DFT results

According to PBE, CdZnTe2 (space group R3m) has a conventional cell volume (hexagonal axes, 12 atoms) of 393.8 Å³.

According to r2SCAN, tetragonal CaLaMn4Ge4 (space group P4/mmm, tetragonal) (remark: doubtful) has a cell volume of 197.7 Å³ and a number of atoms in the cell of 10.